At the PET-MAD-S 1.6 (machine-learned potential) level, InZn2Cu3Hf3Mg3 [Imm2, #44] shows a volume of the conventional unit cell of 405.4 Å³ and a number of atoms in the cell of 24.
According to DFT (r2SCAN), Co4Nb4Si7 [I4/mmm, #139] has a cell volume V (60 atoms) of 771.6 Å³ and a volume per atom of 12.86 Å³.
At the DFT (PBEsol) level, Al3CuNi2 [P2/m, #10] shows a volume of the conventional unit cell of 72.36 Å³, a number of formula units Z of 1 and a volume per atom of 12.06 Å³.
At the TM level, Cu4ZrHf [F-43m, #216] shows a cell volume of 345.9 Å³ and a number of atoms in the cell of 24.
At the DFT (PBEsol) level, SnZn3O4 [Cm] shows a unit-cell volume of 420.6 Å³, a number of atoms in the cell of 32 and a volume per atom of 13.14 Å³.
According to rigid-ion Morse (force field), SiGeO4 [I4_1md, #109] has a cell volume V of 213.5 Å³, a number of formula units Z of 4 and a volume per atom of 8.894 Å³.
According to DFT (r2SCAN), GaPt4Si3 [Pm, #6] has a volume of the conventional unit cell (Z = 1) of 121.8 Å³ and a volume per atom of 15.22 Å³.
At the DFT (r2SCAN) level, UIn2Ba3O9 [P-3m1, #164] shows a unit cell volume of 232.3 Å³ and a number of formula units Z of 1.